Simulation summary

Calculations on Na2TeI6 in P-31m (temperature: 300) with self-consistent phonons (a learned potential corrected by r2SCAN+rVV10, on DFT's structure as the potential relaxed it when warm) yield a SCPH phonon entropy S_ph(300 K) from an ML potential with an r²SCAN correction of 451.8 J/(mol K) and a minimum T with no imaginary phonon modes (SCPH + r²SCAN-corrected MLIP) of 0.0 K.

With self-consistent phonons (a learned potential corrected by r2SCAN, on DFT's structure as the potential relaxed it when warm), we obtain for Be2ScF7 in Pa-3 (temperature: 300) a SCPH phonon entropy S_ph(300 K) from an ML potential with an r²SCAN correction of 207 J/(mol K), a minimum T with no imaginary phonon modes (SCPH + r²SCAN-corrected MLIP) of 320 K and an anharmonicity score at 300 K for classical nuclei from SCPH with an r²SCAN-corrected ML potential of 0.27.